Calculated properties

ceria (CeO₂) (Fm3̄m), +2% biaxial strain in (001), no Poisson relaxation; DFT (PBEsol); strain energy 13.63 meV atom⁻¹; average in-plane stress (tensile positive) 8.554 GPa